First-principles data

Within SCAN+rVV10, caesium azide (R-3m) is found to have a volume of the conventional unit cell (hexagonal axes) of 321.5 Å³, a number of atoms in the cell of 12 and a volume per atom of 26.79 Å³.
silver gallium germanium sulfide (I-4) was studied in r2SCAN meta-GGA, where its volume of the conventional unit cell equals 318.4 Å³ and its number of atoms in the cell equals 14.
tungsten diboride (R-3m) was studied in r2SCAN meta-GGA, where its unit cell volume (hexagonal axes) equals 85.85 Å³ and its number of formula units Z equals 3.
Within MACE-MPA-0 (machine-learned potential), W3NP (I4/mcm) is found to have a cell volume V of 269.4 Å³ and a number of atoms in the cell of 20.
Fe3Co (P2/m) was studied in rev-vdW-DF2, where its unit cell volume equals 44.91 Å³ and its number of formula units Z equals 1.
monoclinic AlGaO3 (C2/m) was studied in SevenNet-l3i5+D3(BJ) (machine-learned potential), where its volume of the conventional unit cell equals 204.1 Å³, its number of atoms in the cell equals 20 and its volume per atom equals 10.21 Å³.
Within r2SCAN+D4, TaNbO5 (Cm) is found to have a unit cell volume of 193.9 Å³ and a number of atoms in the cell of 14.
Within DFT (PBEsol), InAlBi2 (I-42d) is found to have a cell volume V of 556.6 Å³ and a number of atoms in the cell of 16.
Within PET-OMat-S (machine-learned potential), ScPt5Zn4 (P4/mmm) is found to have a unit cell volume of 151.8 Å³ and a number of atoms in the cell of 10.
Hf2InN (P63/mmc) was studied in SevenNet-0 (machine-learned potential), where its unit-cell volume (Z = 2) equals 136.4 Å³.
TaZrSe2 (P-6m2) was studied in r2SCAN meta-GGA, where its unit-cell volume (Z = 1) equals 87.28 Å³ and its volume per atom equals 21.82 Å³.
Li4PmTm3Se8 (R-3m) was studied in r2SCAN meta-GGA, where its unit cell volume (hexagonal axes) equals 1103 Å³ and its number of atoms in the cell equals 48.
Within DFT-LDA, copper(II) oxide (Fm-3m) is found to have a unit cell volume (Z = 4) of 70.49 Å³.
Zr2P2TeSe (Imm2) was studied in r2SCAN meta-GGA, where its unit cell volume equals 246.8 Å³, its number of formula units Z equals 2 and its volume per atom equals 20.57 Å³.
Within r2SCAN+rVV10, BaHoCuTe3 (Cmcm) is found to have a cell volume V of 733.7 Å³ and a number of atoms in the cell of 24.
Within PET-MAD-S 1.6 (machine-learned potential), PbGe (F-43m) is found to have a volume of the unit cell (Z = 4) of 258.3 Å³ and a volume per atom of 32.28 Å³.
Li4Fe2Cr3V3O16 (Cm) was studied in r2SCAN+U, where its unit cell volume (56 atoms) equals 552.2 Å³.
Within DFT (PBEsol), La4ZrSi2O12 (R-3) is found to have a volume of the conventional unit cell (hexagonal axes) of 663.9 Å³, a number of atoms in the cell of 57 and a volume per atom of 11.65 Å³.
Cd4SeTe3 (P3m1) was studied in bond-order (force field), where its volume of the unit cell equals 258.6 Å³ and its number of formula units Z equals 1.
Within r2SCAN meta-GGA, In4AlGaN4Sb2 (P1) is found to have a conventional cell volume of 219.8 Å³, a number of formula units Z of 1 and a volume per atom of 18.32 Å³.
Mg14CdZnO16 (P4/mmm) was studied in HSE06 hybrid DFT, where its conventional cell volume equals 307.5 Å³, its number of formula units Z equals 1 and its volume per atom equals 9.610 Å³.
Within DFT (PBE), WPtGe2 (Fm-3m) is found to have a conventional cell volume (16 atoms) of 248.7 Å³.
Sc2Si2N4Se (Pmn21) was studied in r2SCAN+rVV10, where its unit cell volume equals 237.6 Å³ and its number of formula units Z equals 2.
MoTe6O6F30 (P-1) was studied in r2SCAN+rVV10, where its unit cell volume (43 atoms) equals 571.0 Å³.
Within r2SCAN meta-GGA, NpTe2 (P4/nmm) is found to have a unit cell volume (Z = 2) of 183.4 Å³ and a volume per atom of 30.57 Å³.
CoNi2AgAl4 (Pmmm) was studied in DFT (PBE), where its unit cell volume (Z = 1) equals 104.5 Å³ and its volume per atom equals 13.06 Å³.
hexavanadium tridecaoxide (C2/m) was studied in r2SCAN+U, where its unit-cell volume equals 434.7 Å³, its number of formula units Z equals 2 and its volume per atom equals 11.44 Å³.
ZnC4H4SeS3 (P1) was studied in DFT (PBEsol), where its volume of the conventional unit cell equals 218.4 Å³ and its number of formula units Z equals 1.
Within r2SCAN+rVV10, H2AlCoO4 (Cm) is found to have a unit cell volume of 126.0 Å³ and a number of formula units Z of 2.
Within r2SCAN meta-GGA, Ca2In5Sn (Pbam) is found to have a conventional cell volume (16 atoms) of 414.2 Å³.
FeIr7 (Fm-3m) was studied in DFT (PBEsol) (remark: not the ground state), where its volume of the unit cell (32 atoms) equals 441.1 Å³ and its volume per atom equals 13.78 Å³.
Within HSE06 hybrid DFT, HgGaAlSeTe3 (P1) is found to have a volume of the unit cell of 218.7 Å³ and a number of formula units Z of 1.